DFT results

Task: estimate the DFT-PBEsol result for a (10-10) slab of BaLaTe2 (barium lanthanum telluride) (space group R-3m) (6.7 Å thick film).
Answer: WF 3.08 eV

Q: What does DFT (r2SCAN) give for TaCoSi (tantalum cobalt silicide) (space group Cmcm)?
A: The formation energy from the elements is -0.60 eV atom⁻¹.

Task: estimate the r²SCAN+U result for Tl2MgCr3F12 (thallium magnesium chromium fluoride) (space group R-3m).
Answer: number of 6s electrons per thallium atom in filled states 1.9, normalized first moment of the occupied Tl 6s projected density of states about E_F -6.11 eV, number of 6p electrons per thallium atom in filled states 0.3, normalized first moment of the occupied Tl 6p projected density of states about E_F -6.73 eV, number of 3d electrons per chromium atom in filled states 4.0 and normalized first moment of the occupied Cr 3d projected density of states about E_F -4.32 eV

Task: estimate the Stillinger-Weber (force field) result for CdHgSe2 (cadmium mercury selenide) (space group R3m).
Answer: minimum optical phonon frequency ω_min at the Γ point (imaginary modes negative) 36.54 cm-1